Computed values

compound	space group	method	remark	result
Li2CaAsP	Cm, no. 8	PBEsol	doubtful: it relaxed to a cell whose proportions differ from the given one's by over 8%	formation energy -0.81 eV per atom
Cu7Au	Fm-3m, no. 225	r²SCAN	metallic, and in good metals electrons carry most of the heat	electronic thermal conductivity by Wiedemann Franz at 300 K 260 W/(m K); bulk over shear modulus 2.98; longitudinal sound speed 4.64 km/s; transverse sound speed 2.24 km/s; mean sound speed 2.51 km/s; Debye temperature 324 K; minimum lattice thermal conductivity 0.95 W/(m K)